First-principles data

Formula; Method; Remark; Result
CaSnF6(01-12) covered by NbAs(101); r²SCAN+rVV10 with HSE06 band edges; this method failed a lab check: a barrier's change between two metals on one substrate; "electron injection barrier 0.818 eV; hole injection barrier 7.15 eV"
CrB on CdTe(110); r²SCAN with HSE06 band edges; this method failed its lab check; "electron injection barrier -0.11 eV; hole injection barrier 1.36 eV"
KN3(001) covered by NdTe(100); r²SCAN+rVV10 with HSE06 band edges; "this method failed a lab check: a barrier's change between two metals on one substrate; 4f levels left out"; "electron injection barrier 1.81 eV; hole injection barrier 3.71 eV"
monolayer TiS3 on TiN(100); r²SCAN+rVV10 with HSE06 band edges; this method failed a lab check: a barrier's change between two contacts, against spectra; "electron injection barrier 0.063 eV; hole injection barrier 1.052 eV"
SrHCl(001) covered by CoSi(100); r²SCAN+rVV10 with HSE06 band edges; this method failed a lab check: a barrier's change between two metals on one substrate; "electron injection barrier 2.09 eV; hole injection barrier 2.95 eV"
InGaP2(100) [zincblende (110)] covered by Ni3Se2(10-11); r²SCAN+rVV10 with HSE06 band edges; this method failed a lab check: a barrier's change between two metals on one substrate; "electron injection barrier 0.60 eV; hole injection barrier 1.18 eV"
AgAlSe2(110) covered by NbSe2(0001), fit 3; r²SCAN+rVV10 with HSE06 band edges; this method failed a lab check: a barrier's change between two metals on one substrate; "electron injection barrier 1.58 eV; hole injection barrier 0.730 eV"
GaN/Y0.9Hf0.1O1.13N0.28 interface; r²SCAN with hybrid band edges; "a learned potential made the glass; this method failed a lab check: barrier for electrons"; electron injection barrier 1.189 eV
CrB2 on c-BN(001); r²SCAN with HSE06 band edges; this method failed its lab check; "electron injection barrier 2.78 eV; hole injection barrier 3.00 eV"
MoIr3 on diamond(001); r²SCAN with HSE06 band edges; this method failed its lab check; "electron injection barrier 4.41 eV; hole injection barrier 0.89 eV"
hexagonal ZnS(10-10) [4H polytype] covered by tetragonal MoO2(100); r²SCAN+rVV10 with HSE06 band edges; this method failed a lab check: a barrier's change between two metals on one substrate; "electron injection barrier 2.37 eV; hole injection barrier 1.07 eV"
Tl(0001)/monolayer MoSe2; r²SCAN+rVV10 with HSE06 band edges; this method failed a lab check: a barrier's change between two contacts, against spectra; "electron injection barrier 0.335 eV; hole injection barrier 1.47 eV"
V3Si on SiGe(110); r²SCAN with HSE06 band edges; -; "electron injection barrier 0.59 eV; hole injection barrier 0.44 eV"
GaN/Y0.8Si0.2O1.6 interface; r²SCAN with hybrid band edges; "a learned potential made the glass; this method failed a lab check: barrier for electrons"; electron injection barrier 2.175 eV
I4/mmm TiAl3(001) on I4/mcm AgAuF4(100); r²SCAN+rVV10 with HSE06 band edges; this method failed a lab check: a barrier's change between two metals on one substrate; "electron injection barrier 0.477 eV; hole injection barrier 1.82 eV"
LaCuOS(101) covered by FeAl3Si2(100); r²SCAN+rVV10 with HSE06 band edges; this method failed a lab check: a barrier's change between two metals on one substrate; "electron injection barrier 1.03 eV; hole injection barrier 1.83 eV"
Pt3In on Ge(110); r²SCAN with HSE06 band edges; this method failed its lab check; "electron injection barrier 0.64 eV; hole injection barrier 0.01 eV"